Within r²SCAN, of the electrons alone, at long wavelengths, Zr(TeO3)2 (P2_1/c) is found to have a birefringence of 0.106 and a refraction index of 1.927.
Holes in Y6SeO12 (R-3) was studied in r²SCAN+SOC, where its Seebeck coefficient α for a doping density of 1e+18/cm³ at 600 K equals 825 uV/K, its Seebeck coefficient α for a doping density of 1e+19/cm³ at 600 K equals 627 uV/K, its Seebeck coefficient α for a doping density of 1e+20/cm³ at 600 K equals 429 uV/K and its Seebeck coefficient α for a doping density of 1e+21/cm³ at 600 K equals 231 uV/K.
Within r2SCAN, Sc3ZnN (R-3c) (remark: metallic, and in good metals electrons carry most of the heat) is found to have a vt of 4.25 km s⁻¹, a mean sound speed of 4.70 km s⁻¹, a Debye characteristic temperature of 547 K and a minimum lattice contribution to the thermal conductivity of 1.3 W/(m·K).
C on O's site next to In on Ga's site in β-Ga2O3 (C2/m) was studied in r2SCAN (remark: C_O–In_Ga(+4) may not be converged), where its charge-state transition level (3+/4+) referenced to the VBM equals 1.13 eV.
P-type conduction in In2GaAs3 (I-4m2) was studied in HSE06+SOC, where its Seebeck coefficient α for a doping density of 1e+18/cm³ at 300 K equals 397 uV/K, its Seebeck coefficient α for a doping density of 1e+19/cm³ at 300 K equals 228 uV/K, its Seebeck coefficient α for a doping density of 1e+20/cm³ at 300 K equals 97 uV/K and its Seebeck coefficient α for a doping density of 1e+21/cm³ at 300 K equals 39 uV/K.
Within r²SCAN+rVV10, a (011)-oriented surface of BaYAgSe3 (Cmcm) (Ag-terminated, with Se beneath, from the bulk band edges) is found to have a surface EA of 3.78 eV.
Ba3TiS5 (I4/mcm) was studied in r2SCAN, where its formation enthalpy equals -2.20 eV per atom.
Within r²SCAN+U, CrB4O6N (F-43m) is found to have a magnetic moment per atom of 0.00 Bohr magnetons per atom.
Within HSE06, Pt3Si (Pm-3m) is found to have a DOS near EF (about ±0.2 eV) of 0.264 states/eV per atom, a Fermi-surface average of vF of 3.992 10⁵ m/s, a Hill shear modulus of 67.10 GPa, a polycrystalline Young's modulus (Hill) of 185.2 GPa, a C11 of 330.4 GPa and a C12 of 222.1 GPa.
A (311)-oriented surface of Nb3Mn3C (Fd-3m) was studied in PBEsol, where its surface energy equals 3.23 J/m².
Rb2LiVCl6 (C2/m) was studied in r²SCAN+U+rVV10 shifted to the HSE06 gap, where its static index of refraction (electronic only) equals 1.74, its electronic part of the relative permittivity (εel) equals 3.02, its refractive index at 589 nm equals 1.77, its double refraction at long wavelengths equals 0.019, its 589 nm birefringence equals 0.023 and its reciprocal dispersive power equals 30.
Sr2Rh3AgSn4 (P-4m2) was studied in r2SCAN, where its resistivity–mean free path product along the worst axis equals 35.2 ×10⁻¹⁶ Ω m².